formula  symmetry  method  result
scandium oxysulfide  P-3m1  r2SCAN meta-GGA  r.m.s. amplitude of thermal vibration of Sc along the c-axis at T = 298 K 0.066 Å; root mean square atomic displacement (Sc, ⊥ c, 298 K) 0.064 Å; r.m.s. amplitude of thermal vibration of O along the c-axis at T = 298 K 0.069 Å; root mean square atomic displacement (O, ⊥ c, 298 K) 0.073 Å; r.m.s. amplitude of thermal vibration of S along the c-axis at T = 298 K 0.069 Å; root mean square atomic displacement (S, ⊥ c, 298 K) 0.073 Å
SrAg5  P6/mmm  r2SCAN meta-GGA  r.m.s. amplitude of thermal vibration of Sr along the c-axis at T = 298 K 0.155 Å; root mean square atomic displacement (Sr, ⊥ c, 298 K) 0.119 Å; r.m.s. amplitude of thermal vibration of Ag along the c-axis at T = 298 K 0.098 Å; root mean square atomic displacement (Ag, ⊥ c, 298 K) 0.120 Å